DFT results

formula	method	remark	result
TaGe$_{2}$(0001) (P6$_{2}$22)/KSnAs(10$\bar{1}$0) (P6$_{3}$mc) Schottky contact	r²SCAN+rVV10 with HSE06 band edges	this method failed a lab check: a barrier's change between two metals on one substrate	electron barrier 0.754 eV; hole barrier 0.107 eV
monolayer MoSSe (S side down) on Ta2Se	r²SCAN+rVV10 with HSE06 band edges	this method failed a lab check: a barrier's change between two contacts, against spectra	electron barrier 0.145 eV; hole barrier 1.802 eV
CaAg in contact with ZnSe(001)	r²SCAN with HSE06 band edges	this method failed its lab check	electron barrier 0.29 eV; hole barrier 2.00 eV
Zr3Cu4Si2 on AlGaN2(0001)	r²SCAN with HSE06 band edges	this method failed its lab check	electron barrier 2.21 eV; hole barrier 1.97 eV
NiSi(011) (Pnma)/CaNb$_{2}$O$_{4}$(011) (Pbcm) Schottky contact	r²SCAN+rVV10 with HSE06 band edges	this method failed a lab check: a barrier's change between two metals on one substrate	electron barrier 1.56 eV; hole barrier 0.530 eV
Mo(110) on YTaO4(−111) (M′-fergusonite structure)	r²SCAN+rVV10 with HSE06 band edges	-	electron barrier 1.44 eV
CoSi in contact with Si(111), with interfacial O	r²SCAN with HSE06 band edges	this method failed its lab check	electron barrier 0.59 eV; hole barrier 0.53 eV
Ni$_{3}$P(110) (I$\bar{4}$)/Ca$_{4}$As$_{2}$O(001) (I4/mmm) Schottky contact	r²SCAN+rVV10 with HSE06 band edges	this method failed a lab check: a barrier's change between two metals on one substrate	electron barrier 0.80 eV; hole barrier 1.06 eV
NbB on AlGaSb2(001)	r²SCAN with HSE06 band edges	this method failed its lab check	electron barrier 0.54 eV; hole barrier 0.30 eV
Hf(10$\bar{1}$0) (P6$_{3}$/mmc)/Se(10$\bar{1}$0) (P3$_{1}$21) Schottky contact	r²SCAN+rVV10 with HSE06 band edges	this method failed a lab check: a barrier's change between two metals on one substrate	electron barrier 1.14 eV; hole barrier 0.43 eV
LaB$_{6}$ in contact with SiGe(110)	r²SCAN with HSE06 band edges	this method failed its lab check	electron barrier 0.57 eV; hole barrier 0.46 eV
Ti$_{5}$Ge$_{3}$ in contact with 3C-SiC(110)	r²SCAN with HSE06 band edges	this method failed its lab check	electron barrier 0.06 eV; hole barrier 2.17 eV